Calculated properties

According to PBEsol+DMFT, La2NiCuGe2 (P-6m2) has an electronic heat capacity coefficient γ of 6.342 mJ/(mol K²).

According to DFT-r2SCAN, Rh3Hf2Mg (P4/mmm, tetragonal) has an energy above hull of 25 meV/atom, a cohesive energy of 6.02 eV/atom, a states at Fermi level of 0.47 per eV per atom, an unenhanced Sommerfeld coefficient of 6.72 mJ/(mol K²), a density of 11.52 g/cm³ and a formation energy with spin-orbit coupling of -0.900 eV/atom.

At the DFT-r2SCAN level, Ca3YZr2As6 (C2/m) shows an energy above hull of 29 meV/atom, a cohesive energy of 4.67 eV/atom, a states at Fermi level of 0.23 per eV per atom, an unenhanced Sommerfeld coefficient of 6.6 mJ/(mol K²) and a density of 4.86 g/cm³.

According to PBEsol+DMFT, AlPd2Hf (P4/mmm, tetragonal) has an electronic heat capacity coefficient γ of 6.416 mJ/(mol K²).

At the DFT-r2SCAN level, melt-quenched amorphous W0.5B0.4N0.1 (remark: a learned potential made the glass) shows a states at Fermi level of 0.35 per eV per atom and a bare Sommerfeld coefficient of 1.01 ×10⁻⁴ k_B/K per atom.

According to r2SCAN+U+rVV10, PuCu3Rb4Cl12 (Fmmm, orthorhombic) has an energy above hull of 41 meV/atom, a states at Fermi level of 0.07 per eV per atom, an unenhanced Sommerfeld coefficient of 3.4 mJ/(mol K²), a density of 3.95 g/cm³ and a formation energy with spin-orbit coupling of -1.686 eV/atom.

According to PBEsol+DMFT, the (111) L12 PdCo3 surface (4.1 Å thick layer) has an electronic heat capacity coefficient γ of 149.04 mJ/(mol K²).

At the DFT-r2SCAN level, Y3Pd2Ag2 (Cmmm) shows an energy above hull of 88 meV/atom, a cohesive energy of 4.33 eV/atom, a states at Fermi level of 0.61 per eV per atom, an unenhanced Sommerfeld coefficient of 10.15 mJ/(mol K²) and a density of 7.40 g/cm³.

At the DFT-r2SCAN level, BaNb2O11P2 (R-3c, rhombohedral) shows a vibrational entropy (50 K) of 26 J/(mol K), a vibrational entropy (100 K) of 86 J/(mol K), a vibrational entropy (200 K) of 203 J/(mol K), a vibrational entropy (298 K) of 302 J/(mol K), a vibrational entropy (600 K) of 525 J/(mol K) and a vibrational entropy (1000 K) of 712 J/(mol K).

At the DFT-r2SCAN level, FeCo16NiS16 (P4/mmm, tetragonal) shows an energy above hull of 72 meV/atom, a cohesive energy of 4.31 eV/atom, a states at Fermi level of 0.30 per eV per atom, an unenhanced Sommerfeld coefficient of 23.8 mJ/(mol K²) and a density of 5.63 g/cm³.

According to DFT-r2SCAN, AuAl2 has a volume change on forming from the elements of 9.94 %, a heat of formation of -139.8 kJ/mol, an energy above competing phases of -63 kJ/mol, a Young's modulus of 121 GPa, a bulk modulus of 119 GPa and a shear modulus of 46 GPa.

At the DFT-r2SCAN level, Ni3RuPt12 (P4/mmm) shows an energy above hull of 28 meV/atom, a cohesive energy of 5.58 eV/atom, a states at Fermi level of 1.19 per eV per atom, an unenhanced Sommerfeld coefficient of 45.0 mJ/(mol K²), a density of 18.73 g/cm³ and a formation energy with spin-orbit coupling of -0.046 eV/atom.

At the PBEsol+DMFT level, Al10Pt2WMoTi2 (Fmm2, orthorhombic) (external pressure of 5 GPa) shows an electronic heat capacity coefficient γ of 22.51 mJ/(mol K²).

According to DFT-r2SCAN, Ru2CuRbO8 (R-3, rhombohedral) has an energy above hull of 60 meV/atom, a cohesive energy of 4.32 eV/atom, a states at Fermi level of 0.25 per eV per atom, an unenhanced Sommerfeld coefficient of 7.2 mJ/(mol K²) and a density of 4.31 g/cm³.

At the r2SCAN+rVV10 level, InSbSe (Cm, monoclinic) shows an isochoric heat capacity (50 K) of 34.8 J/(mol K), an isochoric heat capacity (100 K) of 57.0 J/(mol K), an isochoric heat capacity (200 K) of 69.3 J/(mol K), an isochoric heat capacity (298 K) of 72.3 J/(mol K), an isochoric heat capacity (600 K) of 74.1 J/(mol K) and an isochoric heat capacity (1000 K) of 74.7 J/(mol K).

According to PBEsol+DMFT, Pt2RuSc3 (P4/mmm, tetragonal) has an electronic heat capacity coefficient γ of 5.724 mJ/(mol K²).